Computed values

β-HfB2O5 by PBEsol, at 300 K with vibrations, on the crystal relaxed again in that -> volume per atom 8.6 Å³ per atom
aminopyrine (C13H17N3O) (space group P21, monoclinic) by HSE06 -> calculated min. direct gap 4.79 eV, bandgap calculated with spin–orbit coupling (SOC) 4.68 eV
Ca2MnN3 (space group C2/c) by r²SCAN shifted to the HSE06 gap -> calculated blueshift of the absorption onset from the bandgap 0.03 eV, direct absorption edge (α = 10 μm⁻¹) 2.18 eV, linear absorption coefficient (direct transitions, 589 nm) 6.7 per μm, maximum theoretical PV efficiency for a 0.5-micrometer-thick absorber (direct absorption only) 25.2 %
Sn2S3Se (space group Imm2, orthorhombic) by HSE06 -> calculated E_gap 1.57 eV
WZn2AgO6 (space group P1, triclinic) by r²SCAN shifted to the HSE06 gap -> calculated blueshift of the absorption onset from the bandgap 0.19 eV, direct absorption edge (α = 10 μm⁻¹) 2.07 eV
Ba4CaCu2O9C (space group Amm2, orthorhombic) by r2SCAN -> longitudinal piezoelectric e constant maximised over direction 0.17 C/m2, maximum longitudinal piezoelectric strain coefficient 0.8 pC/N, maximum shear piezoelectric coefficient d 0.2 pC/N, hydrostatic d coefficient magnitude 2.0 pC/N, longitudinal piezoelectric g constant maximised over direction 5.6 mV m/N, maximum thickness-mode electromechanical coupling coefficient k_t² 0.1 %
AgK2Rb3F6 (space group C2/m, monoclinic) by r2SCAN -> m*h (∥ [10−1]) 11 m_e
SnPdLa2 (space group Amm2, orthorhombic) by r2SCAN (remark: metallic, and in good metals electrons carry most of the heat) -> bulk-to-shear modulus ratio 2.76, vl 3.53 km s⁻¹, transverse elastic wave velocity vt 1.74 km s⁻¹, average acoustic velocity 1.96 km s⁻¹, ΘD 189 K, minimum lattice contribution to the thermal conductivity 0.41 W/(m K)
Pt3RhCa2Sb4 (space group P-4m2, tetragonal) by r2SCAN -> maximum ρλ over the transport axes 32.6 ×10⁻¹⁶ Ω m²
Pb8S5Se3 (space group Cm, monoclinic), Cm ordering, 42% unlike pairs by SOGGA11 (remark: doubtful: it includes the strain energy of another functional's geometry) -> heat of formation -0.46 eV/atom
GaHg3I (space group P1, triclinic) by r²SCAN+rVV10 -> maximum ρλ over the transport axes 116 ×10⁻¹⁶ Ω m²
Al6CoFe5 (space group P2/m, monoclinic), (011) facet, half a plane of Co termination above Al by r2SCAN -> work function 4.41 eV
Y4CTe2S (space group P2/m, monoclinic) by r2SCAN -> plasma frequency 2.65 eV, Fermi velocity vF (rms) 4.33 ×10⁵ m/s, electrical resistivity times electron MFP 32.7 ×10⁻¹⁶ Ω m², ωp,min 1.71 eV, max. plasma freq. 3.13 eV, product of bulk resistivity and mean free path (ρ0λ) along the optimal axis 24.1 ×10⁻¹⁶ Ω m²
Zn2HgMgSe4 (space group P3m1, trigonal) by PBEsol -> ΘD (elastic) 211.7 K
silicon ditelluride (SiTe2) (space group I-42d, tetragonal) by r²SCAN+rVV10 -> shear modulus G 12.0 GPa, modulus of elasticity 30.0 GPa, transverse contraction ratio 0.26, theoretical density 4.73 g cm⁻³, hydrostatic bulk modulus 19.5 GPa, Ranganathan–Ostoja-Starzewski anisotropy index 5.1; vs experiment: SiTe2 (CdI2 type, P-3m1): density 4.39 g/cm³ (pycnometry)
Au3CuV2 (space group Pm, monoclinic) by PBEsol -> average distance from Au to its 10 nearest neighbors 2.764 Å, average distance from Cu to its 10 nearest neighbors 2.752 Å